First-principles data

Formula	Space group	System	Theory	Remark	Result
Fe3PbSn2	P6/mmm	-	HSE06 hybrid DFT	not the ground state; doubtful	lowest optical phonon at the zone centre (negative if imaginary) 49.84 cm⁻¹
HfSiTi	P4/nmm	uniaxial strain ε = +2.4% along [110]	HSE06 hybrid DFT	-	lowest optical phonon at the zone centre (negative if imaginary) 103.5 cm⁻¹
MoTa2	Cmcm	-	MACE-MPA-0 (machine-learned potential)	-	lowest optical phonon at the zone centre (negative if imaginary) 103.0 cm⁻¹
PtSe3TeTi	P3m1	-	r²SCAN+D3(BJ)	-	lowest optical phonon at the zone centre (negative if imaginary) 29.66 cm⁻¹
ZrNb2W3	P4/mmm	-	r2SCAN meta-GGA	-	lowest optical phonon at the zone centre (negative if imaginary) 59.80 cm⁻¹
Rb3NaH4Po4	Imm2	-	PET-MAD-S 1.6 (machine-learned potential)	-	lowest optical phonon at the zone centre (negative if imaginary) -159.4 cm⁻¹
AuTa	P4/nmm	lattice parameters set to TaPt values	EAM (force field)	doubtful: it relaxed to a cell whose proportions differ from the given one's by over 8%	lowest optical phonon at the zone centre (negative if imaginary) 91.32 cm⁻¹
CGe3Si2	Imm2	sheared by +2.25% between the [010] and [100] axes	r2SCAN meta-GGA	-	lowest optical phonon at the zone centre (negative if imaginary) 106.3 cm⁻¹
ordered In0.8Al0.2N	Imm2	ε = +2.4% along [010], all other strain components zero	r2SCAN meta-GGA	-	lowest optical phonon at the zone centre (negative if imaginary) 82.99 cm⁻¹
In2SnTe	I-42d	-	DFT (PBEsol)	-	lowest optical phonon at the zone centre (negative if imaginary) 31.85 cm⁻¹
AuBrRb2	Cmcm	-	HSE06 hybrid DFT	-	lowest optical phonon at the zone centre (negative if imaginary) 21.01 cm⁻¹
Nb2Si6W	C222	lattice parameters set to V2WSi6 values	r2SCAN meta-GGA	-	lowest optical phonon at the zone centre (negative if imaginary) 156.8 cm⁻¹
ordered SrS0.25Se0.75	P4/mmm	-	DFT (PBEsol)	-	lowest optical phonon at the zone centre (negative if imaginary) 50.02 cm⁻¹; mean electronic relative permittivity 5.258; mean lattice thermal conductivity at 300 K 8.834 W/(m K); lattice thermal conductivity across the c axis at 300 K 9.700 W/(m K); lattice thermal conductivity along the c axis at 300 K 7.102 W/(m K); mean lattice thermal conductivity at 300 K with a single isotope of each element 9.105 W/(m K)
CuPd2Sn4	R-3m	biaxially strained by -0.8% in the (10-10) plane	DFT (PBEsol)	-	lowest optical phonon at the zone centre (negative if imaginary) 52.72 cm⁻¹
Cd3GeN	Pm-3m	-	DFT (PBEsol)	-	lowest optical phonon at the zone centre (negative if imaginary) -33.97 cm⁻¹
InTi2Zn	P4/mmm	-	PET-OMat-S (machine-learned potential)	-	lowest optical phonon at the zone centre (negative if imaginary) 102.0 cm⁻¹
MgNOSc	P4/mmm	-	r2SCAN meta-GGA	-	lowest optical phonon at the zone centre (negative if imaginary) 254.4 cm⁻¹; mean lattice thermal conductivity at 300 K 26.84 W/(m K); lattice thermal conductivity across the c axis at 300 K 27.08 W/(m K); lattice thermal conductivity along the c axis at 300 K 26.35 W/(m K); mean lattice thermal conductivity at 300 K with a single isotope of each element 27.43 W/(m K)
BeP4SiSnZn	I-4	-	PET-MAD-S 1.6 (machine-learned potential)	-	lowest optical phonon at the zone centre (negative if imaginary) 116.0 cm⁻¹
InPbSb2	R-3m	-	PET-OMat-S (machine-learned potential)	-	lowest optical phonon at the zone centre (negative if imaginary) 61.27 cm⁻¹
BrC2NO	P-1	-	SevenNet-0+D3(BJ) (machine-learned potential)	doubtful: it relaxed to a cell whose proportions differ from the given one's by over 8%	lowest optical phonon at the zone centre (negative if imaginary) 42.84 cm⁻¹
Ta5Pb	Cmmm	-	PET-OMAD-S (machine-learned potential)	-	lowest optical phonon at the zone centre (negative if imaginary) 57.09 cm⁻¹
Cs2ScInI4Br2	P-1	-	SevenNet-l3i5 (machine-learned potential)	-	lowest optical phonon at the zone centre (negative if imaginary) 11.60 cm⁻¹
MgSb2Sr2	Cmc2_1	uniaxial strain ε = -2.4% along [001]	r2SCAN meta-GGA	-	lowest optical phonon at the zone centre (negative if imaginary) 61.97 cm⁻¹
Cs3Li2P2Rb	Pm	uniaxial strain ε = -1.5% along [100]	DFT (PBEsol)	-	lowest optical phonon at the zone centre (negative if imaginary) 38.60 cm⁻¹